According to PET-OMAD-S+D3(BJ) (machine-learned potential), ZnCN2 [I-42d, No. 122] has a cell volume of 404.3 Å³ and a number of formula units Z of 8.
At the DFT (PBEsol) level, Pd5NiGe4 [Pm] shows a cell volume of 151.6 Å³ and a number of atoms in the cell of 10.
At the r2SCAN meta-GGA level, β1-NiZn [P4/mmm, No. 123] shows a unit cell volume (Z = 1) of 23.12 Å³.
At the r2SCAN+rVV10 level, C6Al2Cl10N2Se4 [P-1, No. 2] shows a conventional cell volume of 550.3 Å³ and a number of formula units Z of 1.
At the OFR2 level, ZrGe [Fm-3m] shows a volume of the conventional unit cell of 160.5 Å³ and a number of atoms in the cell of 8.
According to DFT (PBEsol), B4AsP3 [P-43m, No. 215] has a conventional cell volume of 96.34 Å³ and a number of atoms in the cell of 8.
At the r2SCAN meta-GGA level, ZrTi2TaGe2 [P4mm, No. 99] shows a volume of the unit cell (6 atoms) of 102.4 Å³.
According to r2SCAN meta-GGA, Na2BaV4N8 [I4/mmm, No. 139] has a volume of the conventional unit cell of 404.4 Å³ and a number of formula units Z of 2.
At the PET-OMAD-S (machine-learned potential) level, Hf4Nb2CN5 [P-3m1, No. 164] shows a conventional cell volume of 134.2 Å³ and a number of atoms in the cell of 12.
At the r2SCAN meta-GGA level, WCo2Cu [I4/mmm, No. 139] shows a conventional cell volume of 93.23 Å³ and a number of formula units Z of 2.
According to r2SCAN+rVV10, Pb3Mg2Se5 [R-3m, No. 166] has a cell volume V (hexagonal axes) of 764.1 Å³ and a number of atoms in the cell of 30.
According to EAM (force field), Ta5W4Mo [P4/mmm, No. 123] has a conventional cell volume (10 atoms) of 167.6 Å³ and a volume per atom of 16.76 Å³.
According to vdW-DF2, Sn4As3 [R-3m, No. 166] has a unit cell volume (hexagonal axes) of 639.9 Å³ and a number of atoms in the cell of 21.
According to PET-OMAD-S (machine-learned potential), SrCa3Zn2 [P4/mmm] has a cell volume of 182.9 Å³ and a number of formula units Z of 1.
According to DFT (PBE), Zr4CoPt3Si4 [Pm, No. 6] has a conventional cell volume (12 atoms) of 193.6 Å³ and a volume per atom of 16.13 Å³.
At the DFT (PBEsol) level, CuP3O8 [C2/m, No. 12] shows a cell volume V of 298.3 Å³ and a number of atoms in the cell of 24.
At the r2SCAN+rVV10 level, Nb3SbS6 [P-6m2, No. 187] shows a volume of the unit cell (30 atoms) of 735.3 Å³.
At the DFT (PBE) level, Ba2ScO3F [P4/nmm, No. 129] shows a conventional cell volume of 239.5 Å³, a number of formula units Z of 2 and a volume per atom of 17.11 Å³.
At the r2SCAN+rVV10 level, CaBiO(PO4) [P-1, No. 2] shows a unit cell volume (Z = 2) of 218.2 Å³ and a volume per atom of 13.64 Å³.
At the r2SCAN meta-GGA level, MgScAu2 [Fm-3m] shows a cell volume V of 293.9 Å³, a number of atoms in the cell of 16 and a volume per atom of 18.37 Å³.
At the r2SCAN meta-GGA level, NaY2SbO6 [R3, No. 146] shows a unit cell volume (hexagonal axes) of 407.7 Å³ and a number of atoms in the cell of 30.
According to r2SCAN+U, Cu4Ti3O8 [R32, No. 155] has a cell volume (hexagonal axes, Z = 3) of 531.9 Å³.
According to DFT (PBEsol), TiWSi4 [F222, No. 22] has a unit cell volume (24 atoms) of 326.4 Å³.
According to r2SCAN meta-GGA, Hf8NiCu3 [P4/mmm, No. 123] has a conventional cell volume (Z = 1) of 218.8 Å³.